formula; symmetry; method; result
C6H4IN3; P21/c; r²SCAN+rVV10; "conventional cell volume 655.8 Å³; number of atoms in the cell 56; volume per atom 11.71 Å³"
HfGeO4; P-4m2; DFT (PBE); conventional cell volume (6 atoms) 65.54 Å³
Sc2SbTe; P4/mmm; DFT-LDA; "conventional cell volume 94.94 Å³; number of formula units Z 1"
thortveitite-type Ca2As2O7; C2/m; DFT (PBEsol); "conventional cell volume 315.3 Å³; number of atoms in the cell 22"
HfTiSi2; P4/mmm; DFT (PBEsol); conventional cell volume (4 atoms) 69.60 Å³
diamond-cubic Ge; -; RPBE; "conventional cell volume (8 atoms) 198.6 Å³; volume per atom 24.83 Å³"
Ba7PtAu3; Cm; r2SCAN meta-GGA; "conventional cell volume 901.3 Å³; number of atoms in the cell 22"
NaBiS2; C2/c; r2SCAN meta-GGA; conventional cell volume (16 atoms) 386.4 Å³
BiInTeS2; P21/m; r²SCAN+rVV10; "conventional cell volume 283.4 Å³; number of formula units Z 2"
Ca2PdCu3Ge4; P-4m2; r2SCAN meta-GGA; conventional cell volume (Z = 1) 176.5 Å³
ZrRuP; Pnma; DFT (PBEsol); "conventional cell volume 179.5 Å³; number of atoms in the cell 12; volume per atom 14.96 Å³"
Cs2PdSe8; I41/acd; r²SCAN-L; conventional cell volume (Z = 8) 3048 Å³
Pd5CuHg3; Cmmm; r2SCAN meta-GGA; "conventional cell volume 585.7 Å³; number of formula units Z 4"
CuMn2F9; P-3m1; r²SCAN+U; "conventional cell volume 163.3 Å³; number of formula units Z 1"
NaCuBr2; R-3m; DFT (PBEsol); conventional cell volume (hexagonal axes, Z = 3) 260.3 Å³
CaSb2S4; R-3m; rev-vdW-DF2; "conventional cell volume (hexagonal axes) 508.1 Å³; number of atoms in the cell 21"